Calculated properties

Compound	Space group	System	Theory	Remark	Result
Mg2SnSiAs4	I-4	-	r2SCAN+rVV10	-	shear modulus 27.9 GPa; Young's modulus 72.6 GPa; Poisson ratio 0.30; density 4.07 g/cm³; hydrostatic bulk modulus 60.5 GPa; universal anisotropy index 0.86
a-(SiO2)0.48(PbO)0.52	-	-	r2SCAN+rVV10	a learned potential made the glass	density 5.92 g/cm³
intermetallic Sc2Cu6Al5	Pm-3	-	r²SCAN	-	nearest neighbours (Cu–Al) 2.43 Å; nearest neighbours (Sc–Cu) 2.85 Å
Tl5InO4 (thallium indium oxide)	C2/m	-	r2SCAN+rVV10	-	energy above hull 22 meV/atom; cohesive energy 3.55 eV/atom; density 10.02 g/cm³; formation energy with spin-orbit coupling -0.910 eV/atom
intermetallic InGa6Sn2	C2/m	-	r²SCAN	-	electrons per atom (filled shells, Ga 4p) 2.0; band centre from the Fermi level (filled shells, Ga 4p) -3.74 eV; electrons per atom (filled shells, Sn 5s) 1.4; band centre from the Fermi level (filled shells, Sn 5s) -6.97 eV; electrons per atom (filled shells, Sn 5p) 2.3; band centre from the Fermi level (filled shells, Sn 5p) -3.20 eV
Y2MgRu3	P63/mmc	-	r²SCAN	-	colour CIELAB (L*) 82; colour CIELAB (a*) 0.00; colour CIELAB (b*) 0.00; colour CIELAB (C*) 0.00
ZnInGaO4	R3m	V on Ga's site	DD-RSH-CAM	-	emission width at 300 K (hole capture at charge 0) 0.80 eV
potassium tetrafluoroferrate(III) (KFeF4)	Cmcm	-	r2SCAN+U	-	electron density of states mass 33 m_e; effective density of conduction states at 300 K 4.8e+21 per cm³; distance to the next conduction band of its spin 0.00 eV; hole mass 4.7 m_e; hole density of states mass 6.7 m_e; effective density of valence states at 300 K 4.4e+20 per cm³
Sr2ZnIn	P4/mmm	-	r²SCAN	-	permittivity at 633 nm (ε1) -6.5; permittivity at 633 nm (ε2) 12
L12-ordered CoNi3	-	-	r²SCAN	-	volume 10.7 Å³/atom
CeSe2S	P21/m	-	r2SCAN+rVV10 shifted to the HSE06 gap	-	refractive index at long wavelengths 3.03; electronic permittivity 9.16; refractive index at 589 nm 3.47; birefringence at long wavelengths 0.292; birefringence at 589 nm 0.578; onset of direct absorption at 1 per μm 1.57 eV
SmRh4B4 (samarium rhodium boride)	P4_2/nmc	-	r²SCAN	-	interband ε2 (3 eV) 15; interband ε2 (5 eV) 9.3
K3NaFe2O8	P-3m1	-	r2SCAN+U	-	electron effective mass 5.40 m_e
K2Na2F5	C2/m	-	r²SCAN	-	field gradient Vzz (K) 2.45 ×10²¹ V/m²; field gradient's asymmetry (K) 0.82; quadrupole coupling size (K) 3.57 MHz; highest NQR line (K) 1.98 MHz; field gradient Vzz (Na) -0.62 ×10²¹ V/m²; field gradient's asymmetry (Na) 0.36
Ba2InO3F	P4/nmm	-	HSE06	-	volume 17.3 Å³/atom
Tl2PbIn2Cl6 (thallium lead indium chloride)	C2/m	-	r2SCAN+rVV10	-	formation energy -1.14 eV/atom
Mg2AlGa3O8 (magnesium aluminum gallium oxide)	R-3m	-	r²SCAN	-	lattice constant a 5.870 Å; lattice constant c 14.26 Å; density 4.833 g/cm³; mean distance to the nearest neighbour 1.948 Å; shortest distance from Al to its first shell of neighbours 1.934 Å; longest distance from Al to its first shell of neighbours 1.934 Å
LiCo2O4 (lithium cobalt oxide)	C2/c	-	r2SCAN+U	-	magnetic moment 0.00 μB/atom
Cd3O2S	Cc	O vacancy, site 4a at 0.41 0.26 0.64, in the growth that favours it most	r2SCAN with HSE06 band edges	further charges may be stable	formation energy with Fermi level at valence band top (charge +2) -1.79 eV; formation energy with Fermi level at valence band top (charge 0) 0.37 eV
GaSnSe2	P3m1	-	rev-vdW-DF2	-	formation energy -0.45 eV/atom
YGaO3 (yttrium gallium oxide)	Pcca	-	r²SCAN	-	volume 12.6 Å³/atom
calcium selenogallate (CaGa2Se4)	Fddd	Si_Ga center, 32h site at (0.12, 0.26, 0.75)	r2SCAN with HSE06 band edges	further charges may be stable	transition level above valence band (+1/-1) 2.50 eV; transition level below conduction band (+1/-1) 0.53 eV
C12H18N2O3S	P-1	-	r2SCAN+rVV10	-	hole mass (at 15° from a) 4.3 m_e; hole mass (at 21° from [1−11]) 6.0 m_e; hole mass (at 9° from [1−1−1]) 16 m_e
La2AuGe	-	(110) film, about 10 Å thick (on the ordered crystal's own axes)	vdW-DF-cx	-	density of states within about 0.2 eV of the Fermi level 0.868 states/eV per atom